Calculated properties

## 2D heterostructure SnO/Mo<sub>0.75</sub>W<sub>0.25</sub>Se<sub>2</sub>
r2SCAN+rVV10 with HSE06 band edges results
remark: this method failed a lab check: barrier for holes
VBO (bottom layer − the top layer): 0.648 eV

## PdVO3 (space group P-1)
r2SCAN+U results
thermal-conductivity-weighted median phonon mean free path Λ<sub>50</sub> at 300 K (Boltzmann transport, r2SCAN with Hubbard U): 62.8 nm
4-phonon to total scattering rate ratio τ<sub>4ph</sub>⁻¹/τ<sub>tot</sub>⁻¹ for heat-carrying modes (phonon BTE, r2SCAN+U, 300 K): 5.3 %

## LaNiGa<sub>2</sub> (space group Cmcm, #63)
r2SCAN results
theoretical density: 7.09 g cm⁻³
E<sub>compound</sub> − E<sub>competing</sub> phases: 8 meV atom⁻¹
energy of cohesion: 4.23 eV/atom
D(E<sub>F</sub>): 0.76 per eV per atom

## Cu3Au-type Pd<sub>3</sub>Sn, -1.5% (111) biaxial strain
PBEsol results
lowest optical phonon frequency at Γ (imaginary shown as negative): 114.1 cm^-1

## Nb3Mn2Ru (space group P4/mmm)
r2SCAN results
shear modulus G: 94.8 GPa
elastic modulus: 251 GPa
ν: 0.32
theoretical density: 9.20 g cm⁻³
bulk modulus −V(∂P/∂V): 239 GPa
universal anisotropy index A^U: 0.35

## Ti<sub>5</sub>Ge<sub>4</sub> (space group Pnma, #62)
PBEsol results
theoretical density: 6.26 g cm⁻³
E<sub>compound</sub> − E<sub>competing</sub> phases: -16 meV atom⁻¹
D(E<sub>F</sub>): 0.55 per eV per atom

## AlGa<sub>3</sub>P<sub>4</sub> (space group P3m1, #156)
PET-MAD-S 1.6+D3(BJ) (machine-learned potential) results
cell volume per atom: 20.0 Å³ per atom

## BaAlSiH (space group P3m1, #156)
r2SCAN results
EFG tensor eigenvalue V<sub>zz</sub> for Ba: 2.89 ×10²¹ V/m²
EFG asymmetry parameter η at the Ba site: 0.00
magnitude of C<sub>Q</sub>(Ba): 16.5 MHz
highest Ba NQR frequency: 8.25 MHz
EFG tensor eigenvalue V<sub>zz</sub> for Al: 1.29 ×10²¹ V/m²
EFG asymmetry parameter η at the Al site: 0.00

## MnFe<sub>5</sub>Rh<sub>6</sub> (space group Cmmm, #65)
r2SCAN + SOC results
net spin magnetization: 1.95 T

## Sr2Cu(OH)6 (space group P2_1/c)
r2SCAN results
conduction-band density-of-states effective mass: 21 m_0
N<sub>C</sub> (300 K): 2.3e+21 cm^-3
spacing of the two lowest conduction bands in the spin channel of the CBM: 2.00 eV
hole effective mass m<sub>h</sub>*: 18 m_0
m<sub>dh</sub>*: 14 m_0
hole effective density of states (Nv) at 300 K: 1.3e+21 cm^-3

## Ba<sub>6</sub>Sb<sub>2</sub>AsI<sub>3</sub> (space group C2/m, #12)
r2SCAN+rVV10 results
4s-projected electron count per As site in the occupied bands: 1.8
band center ε_4s − E<sub>VBM</sub> of occupied As states: -8.50 eV
4p-projected electron count per As site in the occupied bands: 5.0
band center ε_4p − E<sub>VBM</sub> of occupied As states: -0.54 eV
5p-projected electron count per I site in the occupied bands: 5.7
band center ε_5p − E<sub>VBM</sub> of occupied I states: -3.70 eV

## hexagonal La2O3 (space group P-3m1), F on O's site next to a vacancy of La
HSE06 results
remark: F_O–v_La can rearrange into a lower defect
magnetic moment (q = -2): 0 μB
magnetic moment (q = -3): 1 μB
magnetic moment (q = -4): 0 μB